Formula  Space group  Theory  Result
orthorhombic MgPt$_5$  Cmmm  r²SCAN  nearest neighbours (Pt–Pt) 2.73 Å; nearest neighbours (Mg–Pt) 2.75 Å
cubic InMn$_2$Ni  F$\bar{4}$3m  r²SCAN  nearest neighbours (Mn–In) 2.68 Å; nearest neighbours (Mn–Ni) 2.68 Å
Li2CoSiO4  Pmn21  r2SCAN+U  nearest neighbours (Si–O) 1.64 Å; nearest neighbours (Li–O) 1.93 Å; nearest neighbours (Co–O) 1.98 Å
monoclinic Fe$_3$Ni$_2$Pt$_4$  C2/m  r²SCAN  nearest neighbours (Fe–Pt) 2.55 Å; nearest neighbours (Fe–Ni) 2.61 Å
monoclinic GePRh$_2$  P2$_1$/c  r²SCAN  nearest neighbours (Rh–P) 2.33 Å; nearest neighbours (Rh–Ge) 2.44 Å
monoclinic CuGe$_2$MgO$_6$  C2/c  r²SCAN  nearest neighbours (Ge–O) 1.73 Å; nearest neighbours (Cu–O) 1.92 Å; nearest neighbours (Mg–O) 2.04 Å
monoclinic Cl$_9$Eu$_4$  C2/c  r2SCAN+rVV10  nearest neighbours (Eu–Cl) 2.82 Å
Ti4SnON2  P-6m2  r²SCAN  nearest neighbours (Ti–N) 2.07 Å; nearest neighbours (Ti–O) 2.25 Å; nearest neighbours (Ti–Sn) 2.94 Å